Simulation summary

r2SCAN predicts that the (110) surface of Zn2SnO4 in P4122 (ending in half a plane of Zn over ZnO) has an outer atoms move out from slab middle (Zn) of -0.72 Å.